Simulation summary

We ran r2SCAN on La5Zn2Sb (I4/mcm, no. 140) and found that its mean Bader atomic volume of lanthanum is 28.7 Å^3, its mean Bader atomic volume of zinc is 30.2 Å^3 and its mean Bader atomic volume of antimony is 42.6 Å^3. When trigonal elemental selenium (P3_121, no. 152) (-0.75% uniaxial strain along [1-100]) is calculated with r2SCAN+D3(BJ) (remark: doubtful: it relaxed to a cell whose proportions differ from the given one's by over 8%), the lowest ω_opt(Γ) (< 0 if imaginary) is 107.1 cm^-1.